Computed values

[SCAN] orthorhombic Pb₂Cd₂S₃Se [Pmm2, No. 25]: reciprocal of the direction-averaged inverse hole effective mass = 0.779 m_0, median photon energy of the optical transitions = 4.668 eV
[GLLB-SC] orthorhombic BeZn₃S₂Se₂ [Cmm2, No. 35]: reciprocal of the direction-averaged inverse hole effective mass = 0.451 m_0
[r²SCAN] MgAg2GeSe4 [I-4]: reciprocal of the direction-averaged inverse hole effective mass = 0.379 m_0, G_H = 14.04 GPa, Hill-averaged Young's modulus = 38.63 GPa, C11 = 64.66 GPa, C12 = 45.50 GPa
[r²SCAN] orthorhombic MgHg₂Te₃ [Cmc2₁, No. 36]: reciprocal of the direction-averaged inverse hole effective mass = 0.195 m_0
[LDA] orthorhombic Ga₂Al₂As₃Sb [Fmm2, No. 42]: reciprocal of the direction-averaged inverse hole effective mass = 0.148 m_0
[PBEsol] SrCaLa4O8 [Amm2] (remark: doubtful): reciprocal of the direction-averaged inverse hole effective mass = 2.720 m_0
[r²SCAN] tetragonal ZrTiNi₂Si₂ [P4̄m2, No. 115], lattice fixed to that of ZrTiPt₂Si₂: reciprocal of the direction-averaged inverse hole effective mass = 0.732 m_0, G_H = 61.76 GPa, Hill-averaged Young's modulus = 144.5 GPa, C11 = 159.4 GPa, C12 = 25.49 GPa
[PBEsol] rhombohedral Ca₂CdSO₆ [R3̄, No. 148]: reciprocal of the direction-averaged inverse hole effective mass = 2.430 m_0, G_H = 38.97 GPa, Hill-averaged Young's modulus = 107.0 GPa, ν_VRH = 0.373, longitudinal sound velocity v_l (polycrystalline) = 6.317 km s⁻¹